Calculated properties

* Mg₄MnPt₅ (space group P4/mmm, #123): DFT (r2SCAN) G-modulus 69.8 GPa, Young's modulus (Y) 180 GPa, Poisson's ratio 0.29, D_calc 12.2 g/cm3, K 144 GPa, universal anisotropy factor A_U 0.75
* tungsten disilicide (space group P6₃/mmc, #194): r2SCAN+D4 G-modulus 78 GPa, Young's modulus (Y) 205 GPa [observed: WSi2 (I4/mmm): shear modulus 204 GPa, Young's modulus 468 GPa]